Compound	Symmetry	System	Method	Result	expt.
Sr2CaSe3 (strontium calcium selenide)	#71	300 K	r²SCAN+rVV10	lattice contribution to the thermal conductivity 9.3 W/m-K; isotopically pure κph 9.7 W/m-K; lattice thermal conductivity including grain-boundary scattering (100 nm grains) 5.8 W/m-K; phonon thermal diffusivity 6.7 mm²/s; CV per unit volume 1.38 MJ/(m³ K); heat-capacity-weighted anharmonic phonon linewidth as a percentage of frequency 0.83	-
CsTi2Cl7 (cesium titanium chloride)	#11	300 K	r²SCAN+U+rVV10	lattice contribution to the thermal conductivity 0.77 W/m-K; isotopically pure κph 0.79 W/m-K; lattice thermal conductivity including grain-boundary scattering (100 nm grains) 0.69 W/m-K; phonon thermal diffusivity 0.53 mm²/s; CV per unit volume 1.45 MJ/(m³ K); heat-capacity-weighted anharmonic phonon linewidth as a percentage of frequency 3.3	-
Ba3Hf2VO9 (barium hafnium vanadium oxide)	#12	300 K	r²SCAN+U	lattice thermal conductivity (κl) along [100] 5.6 W/m-K; κph ∥ b 5.1 W/m-K; lattice thermal conductivity along the c axis 5.4 W/m-K	-
Li2ThP2 (lithium thorium phosphide)	#164	600 K	r2SCAN	lattice thermal conductivity (κl) along [100] 4.0 W/m-K; κph ∥ b 4.0 W/m-K; lattice thermal conductivity along the c axis 2.4 W/m-K	-
AsClTe	#156	300 K	r²SCAN+rVV10	lattice contribution to the thermal conductivity 2.7 W/m-K; isotopically pure κph 2.7 W/m-K; lattice thermal conductivity including grain-boundary scattering (100 nm grains) 2.1 W/m-K; phonon thermal diffusivity 1.8 mm²/s; CV per unit volume 1.50 MJ/(m³ K); heat-capacity-weighted anharmonic phonon linewidth as a percentage of frequency 4.3	-
NiPdV2O8 (nickel palladium vanadium oxide)	#164	600 K	r²SCAN+U	lattice thermal conductivity (κl) along [100] 5.1 W/m-K; κph ∥ b 5.1 W/m-K; lattice thermal conductivity along the c axis 5.0 W/m-K	-
Tb3GaO6 (terbium gallium oxide)	#36	300 K	r2SCAN	lattice thermal conductivity (κl) along [100] 5.4 W/m-K; κph ∥ b 4.7 W/m-K; lattice thermal conductivity along the c axis 7.2 W/m-K	-
double perovskite Ba2MgMoO6	-	300 K	r2SCAN	lattice contribution to the thermal conductivity 7.2 W/m-K; isotopically pure κph 7.3 W/m-K; lattice thermal conductivity including grain-boundary scattering (100 nm grains) 4.6 W/m-K; phonon thermal diffusivity 2.9 mm²/s; CV per unit volume 2.50 MJ/(m³ K); heat-capacity-weighted anharmonic phonon linewidth as a percentage of frequency 1.8	-
CuPtF6 (copper platinum fluoride)	#9	600 K	r2SCAN	lattice thermal conductivity (κl) along [100] 1.7 W/m-K; κph ∥ b 1.7 W/m-K; lattice thermal conductivity along the c axis 1.7 W/m-K	-
ZnV3O7 (zinc vanadium oxide)	#2	300 K	r²SCAN+U	lattice contribution to the thermal conductivity 2.4 W/m-K; isotopically pure κph 2.4 W/m-K; lattice thermal conductivity including grain-boundary scattering (100 nm grains) 2.1 W/m-K; phonon thermal diffusivity 0.88 mm²/s; CV per unit volume 2.73 MJ/(m³ K); heat-capacity-weighted anharmonic phonon linewidth as a percentage of frequency 5.5	-
Gd3MgAlS7 (gadolinium magnesium aluminum sulfide)	#173	300 K	r2SCAN	lattice contribution to the thermal conductivity 1.9 W/m-K; isotopically pure κph 2.0 W/m-K; lattice thermal conductivity including grain-boundary scattering (100 nm grains) 1.3 W/m-K; phonon thermal diffusivity 1.1 mm²/s; CV per unit volume 1.75 MJ/(m³ K); heat-capacity-weighted anharmonic phonon linewidth as a percentage of frequency 2.0	-
Ag2ScInO4 (silver scandium indium oxide)	#164	600 K	r2SCAN	lattice thermal conductivity (κl) along [100] 8.2 W/m-K; κph ∥ b 8.2 W/m-K; lattice thermal conductivity along the c axis 11 W/m-K	-
Hg3CdTe4	Pmn21	at 300 K	r²SCAN+rVV10	lattice contribution to the thermal conductivity 0.42 W/m-K; isotopically pure κph 0.42 W/m-K; lattice thermal conductivity including grain-boundary scattering (100 nm grains) 0.36 W/m-K; phonon thermal diffusivity 0.36 mm²/s; CV per unit volume 1.17 MJ/(m³ K); heat-capacity-weighted anharmonic phonon linewidth as a percentage of frequency 7.5	-
Gd2Si2O7	C2/m	at 300 K	r2SCAN	lattice thermal conductivity (κl) along [100] 8.3 W/m-K; κph ∥ b 4.3 W/m-K; lattice thermal conductivity along the c axis 6.1 W/m-K	-
NaO9P3Sr	#2	300 K	r2SCAN	lattice contribution to the thermal conductivity 1.6 W/m-K; isotopically pure κph 1.6 W/m-K; lattice thermal conductivity including grain-boundary scattering (100 nm grains) 1.5 W/m-K; phonon thermal diffusivity 0.80 mm²/s; CV per unit volume 2.06 MJ/(m³ K); heat-capacity-weighted anharmonic phonon linewidth as a percentage of frequency 3.7	-
PbS (lead sulfide)	#186	300 K	r²SCAN+rVV10	lattice contribution to the thermal conductivity 1.7 W/m-K; isotopically pure κph 1.7 W/m-K; lattice thermal conductivity including grain-boundary scattering (100 nm grains) 1.4 W/m-K; phonon thermal diffusivity 1.1 mm²/s; CV per unit volume 1.49 MJ/(m³ K); heat-capacity-weighted anharmonic phonon linewidth as a percentage of frequency 7.4	PbS (galena, Fm-3m): thermal conductivity = 2.3 W/(m K)
FeAl2O4 (iron aluminum oxide)	#141	600 K	r²SCAN+U	lattice thermal conductivity (κl) along [100] 7.1 W/m-K; κph ∥ b 7.1 W/m-K; lattice thermal conductivity along the c axis 6.1 W/m-K	-
Na3RhCl6 (sodium rhodium chloride)	#163	300 K	r2SCAN	lattice thermal conductivity (κl) along [100] 0.89 W/m-K; κph ∥ b 0.89 W/m-K; lattice thermal conductivity along the c axis 1.1 W/m-K	-
BaNiO6Se2	#15	300 K	r²SCAN+U	lattice contribution to the thermal conductivity 1.4 W/m-K; isotopically pure κph 1.4 W/m-K; lattice thermal conductivity including grain-boundary scattering (100 nm grains) 1.2 W/m-K; phonon thermal diffusivity 0.68 mm²/s; CV per unit volume 2.01 MJ/(m³ K); heat-capacity-weighted anharmonic phonon linewidth as a percentage of frequency 4.5	-
AlGaO6Te	#102	600 K	r2SCAN	lattice contribution to the thermal conductivity 10 W/m-K; isotopically pure κph 10 W/m-K; lattice thermal conductivity including grain-boundary scattering (100 nm grains) 7.1 W/m-K; phonon thermal diffusivity 2.7 mm²/s; CV per unit volume 3.72 MJ/(m³ K); heat-capacity-weighted anharmonic phonon linewidth as a percentage of frequency 2.0	-
FeTh2Se5	C2/c	at 300 K	r2SCAN	lattice contribution to the thermal conductivity 1.3 W/m-K; isotopically pure κph 1.3 W/m-K; lattice thermal conductivity including grain-boundary scattering (100 nm grains) 1.0 W/m-K; phonon thermal diffusivity 0.78 mm²/s; CV per unit volume 1.62 MJ/(m³ K); heat-capacity-weighted anharmonic phonon linewidth as a percentage of frequency 2.7	-
CrSe2	R3m	at 300 K	r²SCAN+rVV10	lattice thermal conductivity (κl) along [100] 39 W/m-K; κph ∥ b 39 W/m-K; lattice thermal conductivity along the c axis 2.4 W/m-K	-
ClInO3Se	#61	600 K	r²SCAN+rVV10	lattice contribution to the thermal conductivity 1.6 W/m-K; isotopically pure κph 1.6 W/m-K; lattice thermal conductivity including grain-boundary scattering (100 nm grains) 1.3 W/m-K; phonon thermal diffusivity 0.68 mm²/s; CV per unit volume 2.32 MJ/(m³ K); heat-capacity-weighted anharmonic phonon linewidth as a percentage of frequency 6.6	-
La2MoSiO8	P21/c	at 600 K	r2SCAN	lattice contribution to the thermal conductivity 1.2 W/m-K; isotopically pure κph 1.2 W/m-K; lattice thermal conductivity including grain-boundary scattering (100 nm grains) 1.2 W/m-K; phonon thermal diffusivity 0.43 mm²/s; CV per unit volume 2.81 MJ/(m³ K); heat-capacity-weighted anharmonic phonon linewidth as a percentage of frequency 5.8	-